{"formula": "AgScO₂(0001) with a PdF₄(110) overlayer", "xc": "r²SCAN+rVV10", "W_sep [J m⁻²]": 1.66, "smallest cross-interface atomic separation [Å]": 2.16, "interface dipole (ID) [eV]": 4.52}
{"formula": "CaIn(PO4)2", "sg": "C2/m", "xc": "DFT-r2SCAN", "nearest-neighbour P–O distance [Å]": 1.52, "nearest-neighbour In–O distance [Å]": 2.10, "nearest-neighbour Ca–O distance [Å]": 2.34}
{"formula": "Y3FeSb", "sg": "Pm-3m", "xc": "OFR2", "mean atomic volume [Å³/atom]": 25.6}
{"formula": "Be/α-Ga₂O₃(11-20) stack", "xc": "DFT-r2SCAN", "interface energy E_int [J m⁻²]": -4.82}
{"formula": "PuZn₂P₂", "sg": "P-3m1", "xc": "DFT-r2SCAN", "CIELAB lightness L*": 67, "CIELAB a*": -3, "colour coordinate b*": -5, "CIELAB chroma": 6}
{"formula": "MnNi₇", "sg": "Fm-3m", "xc": "DFT-HSE06", "lowest optical phonon frequency at Γ (imaginary shown as negative) [cm-1]": 142.8}
{"formula": "3R-niobium(IV) selenide", "xc": "HSE12", "calculated electronic band gap [eV]": 0.00, "experiment": "NbSe2 (P63/mmc): band gap 0 eV (a metal, no gap)"}
{"formula": "Cs₂Ce(BO₃)₂", "sg": "R-3m", "xc": "DFT-HSE06", "calculated direct band gap [eV]": 3.08, "calculated band gap with SOC [eV]": 3.00}
{"formula": "SrWO₂N", "sg": "P1", "xc": "DFT-r2SCAN", "stiffness coefficient c45 [GPa]": 2.0, "stiffness coefficient c46 [GPa]": 1.1, "stiffness coefficient c56 [GPa]": 11.9}
{"formula": "W₃O₅(PO₄)₂", "sg": "P-1", "xc": "r²SCAN+rVV10", "modulus of rigidity [GPa]": 66, "Young's modulus E [GPa]": 156}
{"formula": "FeCo₂Zn", "sg": "Fm-3m", "xc": "DFT-r2SCAN", "mass density [g cm⁻³]": 8.71, "signed distance to the hull of all other phases (positive above) [meV atom⁻¹]": 88, "cohesive energy [eV per atom]": 3.95, "DOS at the Fermi level [per eV per atom]": 0.90}
{"formula": "Co₃Sb(PO₄)₄", "sg": "Pm", "xc": "r²SCAN+U", "ΔH_f [eV per atom]": -1.99}
{"formula": "GdCo₄B", "sg": "P6/mmm", "xc": "DFT-r2SCAN", "ΔH_f [eV per atom]": -0.20}
{"formula": "Li₃Ga₆N₇", "sg": "R-3m", "xc": "DFT-HSE06", "mean atomic volume [Å³/atom]": 10.5}
{"formula": "C₃₀H₂₈N₂O₁₄Zn₃", "sg": "P-1", "xc": "DFT-HSE06", "calculated direct band gap [eV]": 3.52, "calculated band gap with SOC [eV]": 3.52}
{"formula": "TlGeCl₂F", "sg": "P2₁/m", "xc": "r²SCAN+rVV10", "V_zz(Cl) [×10²¹ V/m²]": 11.5, "Cl quadrupolar asymmetry parameter η_Q": 0.12, "magnitude of the Cl quadrupole coupling constant [MHz]": 22.7, "Cl NQR frequency ν_NQR (highest line) [MHz]": 11.4, "V_zz(F) [×10²¹ V/m²]": 11.3, "F quadrupolar asymmetry parameter η_Q": 0.01}